Calculated properties

## Sc2Se3 in C2/m, no. 12, mobile holes (h⁺)
HSE06 with spin–orbit coupling results
Seebeck coefficient S at T = 300 K and doping concentration 1e+18 cm⁻³: 439 μV/K
Seebeck coefficient S at T = 300 K and doping concentration 1e+19 cm⁻³: 247 μV/K
Seebeck coefficient S at T = 300 K and doping concentration 1e+20 cm⁻³: 90 μV/K
Seebeck coefficient S at T = 300 K and doping concentration 1e+21 cm⁻³: 25 μV/K

## SrCeF6 in Fm-3m, no. 225
DFT-HSE06 results
computed E_g^dir: 5.58 eV
computed energy gap including spin-orbit interaction: 5.41 eV
computed lowest direct bandgap including spin-orbit interaction: 5.41 eV

## VSe5 in Cmcm, at 300 K
r2SCAN+rVV10 results
remark: metallic, and in good metals electrons carry most of the heat; the lattice part leaves out scattering by electrons, so may be too high
phonon thermal conductivity (κ_ph): 4.5 W/m·K
lattice contribution to thermal conductivity in the isotopically pure limit: 4.6 W/m·K
polycrystalline lattice thermal conductivity (100 nm grain size): 3.4 W/m·K
thermal diffusivity of the lattice: 2.7 mm²/s
constant-volume volumetric heat capacity ρc_v: 1.64 MJ/(m³ K)
heat-capacity-weighted mean anharmonic linewidth relative to frequency (%): 1.8

## AlSiSe in R-3m, no. 166, mobile holes (h⁺)
r2SCAN with spin–orbit coupling results
max. power factor/τ (T = 300 K): 7.0 ×10¹⁰ W/(m K² s)
max. power factor/τ (T = 600 K): 21 ×10¹⁰ W/(m K² s)
max. power factor/τ (T = 900 K): 37 ×10¹⁰ W/(m K² s)

## Sr2Ca3Sb4 in P2_1/c, no. 14
HSE06 with spin–orbit coupling results
σ/τ (undoped, 300 K): 0.00037 ×10¹⁸ per Ω m s
σ/τ (undoped, 600 K): 0.13 ×10¹⁸ per Ω m s
σ/τ (undoped, 900 K): 1.1 ×10¹⁸ per Ω m s

## Au3SnP7 in P2_1/m, no. 11, V_P, Wyckoff position 2e at (0.26, 0.25, 0.71)
r2SCAN with HSE06 band edges results
remark: further charges may be stable
charge-state transition level (1−/0) referenced to the VBM: 0.13 eV
charge-state transition level (1−/0) under the CBM: 0.34 eV
charge-state transition level (2−/1−) referenced to the VBM: 0.15 eV
charge-state transition level (2−/1−) under the CBM: 0.32 eV
charge-state transition level (3−/2−) referenced to the VBM: 0.34 eV
charge-state transition level (3−/2−) under the CBM: 0.14 eV

## Ba3AlF9 in Pnma, interstitial F
r2SCAN with HSE06 band edges results
charge-state transition level (0/1+) referenced to the VBM: 0.80 eV
charge-state transition level (0/1+) under the CBM: 8.15 eV
charge-state transition level (1−/0) referenced to the VBM: 2.23 eV
charge-state transition level (1−/0) under the CBM: 6.72 eV

## CsNaMg2Sb2 in P-3m1, no. 164
SevenNet-l3i5 (machine-learned potential) results
Voigt–Reuss–Hill shear modulus: 8.13 GPa
E_Hill: 20.97 GPa
single-crystal elastic constant C11: 35.82 GPa
single-crystal elastic constant C12: 16.44 GPa
single-crystal elastic constant C13: 11.76 GPa
single-crystal elastic constant C33: 15.44 GPa

## Cs2ZrBr3Cl3 in P1, no. 1
PET-OMAD-S (machine-learned potential) results
Voigt–Reuss–Hill shear modulus: 5.30 GPa
E_Hill: 13.76 GPa
maximum zone-centre vibrational frequency of the computational cell: 295.4 cm⁻¹
energy relative to the composition-weighted average of Cs2ZrCl6 and Cs2ZrBr6 in their P-3m1 forms: 2.972 meV per atom
Voigt-Reuss-Hill Poisson ratio ν_VRH: 0.299
longitudinal sound velocity v_l (polycrystalline): 2.153 km/s

## Sr5Fe4WO15 in C2/m, no. 12
r2SCAN+U results
incompressibility: 162 GPa

## Pd4Te in P-42_1c, no. 114
DFT (LDA) results
incompressibility: 174 GPa

## Ba4PbBi2SbO12 in R-3, no. 148
DFT-r2SCAN results
lowest plasma energy E_p over electric-field directions: 2.14 eV
middle principal plasma frequency normalised by the highest: 1
solar-weighted absorptance of a planar surface: 78 %
luminous transmittance in daylight (200 nm film): 1 %
LSPR quality factor −ε′/ε″ (λ = 555 nm): 0.00
R at 555 nm: 28 %

## beta-RbNdMo2O8, V_Rb
r2SCAN with HSE06 band edges results
remark: further charges may be stable
PL band width W(300 K) for electron capture by the 0 state: 0.75 eV

## CaCN2 in R-3m, no. 166, Na_Ca, in the growth regime where the defect forms most readily
r2SCAN with HSE06 band edges results
remark: further charges may be stable
formation energy for E_F in the middle of the band gap: 0.85 eV

## Cu2Te2Se5 in C2/m
r2SCAN with spin–orbit coupling results
remark: The undoped crystal's own electrons and holes change the coefficient by 10 μV/K or more up to 10²¹ per cm³ at 300 K, up to 10²¹ at 600 K and up to 10²¹ at 900 K, and the second set's often at heavier doping and lower temperature too. Those values hang on the overlap, and on giving electrons and holes the same relaxation time. r2SCAN can close a real gap
σ/τ (undoped, 300 K): 19 ×10¹⁸ per Ω m s
σ/τ (undoped, 600 K): 26 ×10¹⁸ per Ω m s
σ/τ (undoped, 900 K): 32 ×10¹⁸ per Ω m s

## Tl2CaSnCl6 in R3, no. 146
r2SCAN+rVV10 results
m_e*: 1.20 m0

## C7H7MgNO6 in C2/c, no. 15
r2SCAN+rVV10 results
elastic modulus c46: -0.3 GPa

## Y2Br2Cl in C2/m, no. 12
r2SCAN+rVV10 results
E above hull: 0.0 meV per atom
cohesive energy per atom: 4.52 eV atom⁻¹
D_calc: 4.49 g cm⁻³

## HgZnTe2 in P-4m2, no. 115, mobile holes (h⁺)
r2SCAN with spin–orbit coupling results
remark: The undoped crystal's own electrons and holes change the coefficient by 10 μV/K or more up to 10¹⁸ per cm³ at 600 K and up to 10¹⁹ at 900 K, and the second set's often at heavier doping and lower temperature too. Those values, of which some even have their sign reversed, hang on the gap, and on giving electrons and holes the same relaxation time. r2SCAN usually makes a gap too narrow. HSE06 gives these bands a gap of 0.67 eV
Seebeck coefficient S at T = 300 K and doping concentration 1e+18 cm⁻³: 340 μV/K
Seebeck coefficient S at T = 300 K and doping concentration 1e+19 cm⁻³: 192 μV/K
Seebeck coefficient S at T = 300 K and doping concentration 1e+20 cm⁻³: 96 μV/K
Seebeck coefficient S at T = 300 K and doping concentration 1e+21 cm⁻³: 26 μV/K

## In2PSb in C2/m, no. 12
HSE12s results
computed E_gap: 0.00 eV

## CsHIF in Cm, no. 8
DFT-HSE06 results
computed E_g^dir: 5.28 eV
computed energy gap including spin-orbit interaction: 5.00 eV
computed lowest direct bandgap including spin-orbit interaction: 5.00 eV

## vacancy-ordered double perovskite Cs2PdI6, electrons as charge carriers
r2SCAN with spin–orbit coupling results
remark: The undoped crystal's own electrons and holes change the coefficient by 10 μV/K or more up to 10¹⁹ per cm³ at 300 K, up to 10²⁰ at 600 K and up to 10²⁰ at 900 K, and the second set's often at heavier doping and lower temperature too. Those values hang on the gap, and on giving electrons and holes the same relaxation time. r2SCAN usually makes a gap too narrow. HSE06 gives these bands a gap of 0.40 eV
max. power factor/τ (T = 300 K): 7.3 ×10¹⁰ W/(m K² s)
max. power factor/τ (T = 600 K): 16 ×10¹⁰ W/(m K² s)
max. power factor/τ (T = 900 K): 19 ×10¹⁰ W/(m K² s)

## Y2Mg in Cmcm
DFT-r2SCAN results
N(E_F): 1.00 per eV per atom

## Ca2Bi2O7 in Imma, no. 74
DFT-r2SCAN results
incompressibility: 122 GPa